Computed values

Formula, Space group, Functional, Remark, Largest ω_LO among the polar modes [1/cm]
BaKAsO4, "Pnma, #62", DFT (r2SCAN), has imaginary modes, 871
Al5CuTe8, "C2, #5", r2SCAN and r2SCAN+rVV10, -, 362
ZrCuBiS4, "Imma, #74", DFT (r2SCAN), -, 336
V2SnO7, "Pa-3, #205", DFT (r2SCAN), -, 1046
MoTbO4F, "P21/c, #14", DFT (r2SCAN), -, 995
IrLiK3O4, "C2/c, #15", r2SCAN and HSE06, -, 708
BaB2S4, "R-3c, #167", r2SCAN and r2SCAN+rVV10, -, 951
Sc5CuS8, "F-43m, #216", DFT (r2SCAN), -, 406